Task: estimate the r2SCAN+U result for BaCd2CoF8 (barium cadmium cobalt fluoride) (P2/m).
Answer: net magnetic moment 3.0 μB/formula unit

Task: estimate the r2SCAN+rVV10 result for antimony selenide (C2/m).
Answer: net magnetic moment 0.00 μB/formula unit

Q: What does r2SCAN meta-GGA give for Ag3CeBi2 (P-3m1) (remark: another spin order may be lower)?
A: The net magnetic moment is 1.01 μB/formula unit.

Q: What does r2SCAN meta-GGA give for FeNiSb2 (Pmma)?
A: The net magnetic moment is 0.00 μB/formula unit.

Task: estimate the r2SCAN meta-GGA result for the Y-Ag-Sn compound YAgSn (P63mc).
Answer: net magnetic moment 0.00 μB/formula unit

Task: estimate the r2SCAN+U+rVV10 result for Ti2BrCl3 (Ima2).
Answer: net magnetic moment 0.00 μB/formula unit

Task: estimate the r2SCAN meta-GGA result for the Ca-Au-Pb compound Ca2Au2Pb (P4/mbm).
Answer: net magnetic moment 0.00 μB/formula unit

Q: What does r2SCAN+rVV10 give for CaCe2Te4 (calcium cerium telluride) (I-42d)?
A: The net magnetic moment is 0.00 μB/formula unit.

Task: estimate the r2SCAN meta-GGA result for AlZn2AsSe2 (C222).
Answer: net magnetic moment 0.00 μB/formula unit

Q: What does r2SCAN+rVV10 give for Nd3TiAs5 (neodymium titanium arsenide) (P63/mcm) (remark: 4f moments left out)?
A: The net magnetic moment is 0.00 μB/formula unit.

Q: What does r2SCAN+rVV10 give for the Ti-Ni-Al compound TiNi3Al2 (P-3m1)?
A: The net magnetic moment is 0.00 μB/formula unit.

Task: estimate the r2SCAN0 result for full-Heusler GaHfPd2.
Answer: net magnetic moment 0.00 μB/formula unit